Computed values

| Crystal | Symmetry | Method | Result |
|---|---|---|---|
| CaAgSeI | R-3m, no. 166 | r²SCAN+D3(BJ) | unit-cell volume (hexagonal axes) 694.6 Å³; number of atoms in the cell 24; volume per atom 28.94 Å³ |
| TaAl | P-6m2, no. 187 | PET-OMAD-S (machine-learned potential) | unit cell volume (2 atoms) 33.48 Å³ |
| ZrSc3Ag4Ga4 | C2/m, no. 12 | DFT-PBEsol | volume of the unit cell (Z = 2) 428.8 Å³ |
| KAlGe | P4/nmm, no. 129 | PET-OMat-S (machine-learned potential) | unit-cell volume 157.4 Å³; number of formula units Z 2; volume per atom 26.24 Å³ |
| CsPbInBrCl5 | P1, no. 1 | DFT-r2SCAN | unit-cell volume (9 atoms) 339.7 Å³ |
| TiGeSi | P2/c, no. 13 | MACE-MPA-0 (machine-learned potential) | cell volume V 180.8 Å³; number of formula units Z 4 |
| FeNi5 | Pmmm | EAM (force field) | volume of the conventional unit cell (Z = 1) 66.06 Å³ |
| MgZrNi4 | F-43m, no. 216 | DFT-HSE06 | cell volume V (Z = 4) 314.3 Å³ |
| ordered GaAs0.8Sb0.2 | R3m, no. 160 | DFT-PBEsol | unit cell volume (hexagonal axes, 30 atoms) 714.6 Å³ |
| Cu2ZnPbS4 | Pmn21, no. 31 | DFT-PBEsol | unit cell volume 323.8 Å³; number of formula units Z 2; volume per atom 20.23 Å³ |
| ordered Cs0.4K0.6CdP | Amm2, no. 38 | DFT-r2SCAN | cell volume V 909.0 Å³; number of atoms in the cell 30 |
| Ag3PO4 | Cmc21, no. 36 | DFT (LDA) | unit cell volume 421.4 Å³; number of atoms in the cell 32 |
| PdAg3 | Pm-3m | rMS-RPBEl | unit-cell volume (4 atoms) 66.26 Å³; volume per atom 16.56 Å³ |
| KCrTe2 | P-3m1 | r²SCAN+rVV10 | unit cell volume (4 atoms) 116.6 Å³ |
| Sr2PaP3 | C2/m | DFT-r2SCAN | volume of the unit cell 1934 Å³; number of formula units Z 12 |
| Y6Co2Ga | Immm, no. 71 | DFT-r2SCAN | unit cell volume 895.3 Å³; number of formula units Z 4 |
| Cu2Mn3O8 | C2/m | PBE+U | cell volume V (Z = 2) 275.1 Å³ |
| delta-MoN | P63mc | DFT-PBE | unit cell volume (Z = 8) 162.1 Å³; volume per atom 10.13 Å³ |
| ReMoP2 | P63/mmc, no. 194 | DFT-PBEsol | cell volume V 112.1 Å³; number of formula units Z 2 |
| FePb2C6N6 | P-3, no. 147 | r²SCAN+rVV10 | unit-cell volume 231.4 Å³; number of atoms in the cell 15 |
| Y3RuZn2 | P4/mmm, no. 123 | DFT-HSE06 | unit-cell volume (Z = 1) 131.3 Å³ |
| Ag2Ga2S3Te | C2 | DFT-r2SCAN | unit cell volume (16 atoms) 376.7 Å³ |
| YZrCu2In | P42/mnm, no. 136 | DFT-r2SCAN | unit cell volume (Z = 4) 386.2 Å³ |
| BeAg2SiTe4 | I-42m, no. 121 | mBEEF | cell volume 446.3 Å³; number of formula units Z 2 |